First-principles data

Calculations on HgCl2 (space group P-3m1) with HSE06+D3 (remark: doubtful: two programs disagree under rev-vdW-DF2) yield a volume of the unit cell (3 atoms) of 79.16 Å³. With PET-OMat-S (machine-learned potential), we obtain for Sc2V2GeSi (space group No. 99) a volume of the unit cell of 101.5 Å³ and a number of atoms in the cell of 6. Calculations on BaScAuS3 (space group No. 11) with DFT (r2SCAN) yield a volume of the unit cell (12 atoms) of 278.6 Å³. Calculations on FeSi (space group No. 221) with PET-OMat-S (machine-learned potential) yield a volume of the unit cell of 20.91 Å³, a number of formula units Z of 1 and a volume per atom of 10.46 Å³. Calculations on ThNF (space group No. 166) with hybrid DFT (HSE06) yield a volume of the unit cell (hexagonal axes) of 281.0 Å³, a number of atoms in the cell of 18 and a volume per atom of 15.61 Å³. Calculations on Rb3YBr6 (space group No. 148) with DFT (LDA) yield a volume of the unit cell (hexagonal axes) of 1114 Å³ and a number of formula units Z of 3. With DFT (PBE), we obtain for YH (space group No. 123) a volume of the unit cell (8 atoms) of 140.9 Å³ and a volume per atom of 17.61 Å³. Calculations on SrMnO4 (space group No. 141) with DFT (r2SCAN) yield a volume of the unit cell of 367.0 Å³ and a number of atoms in the cell of 24.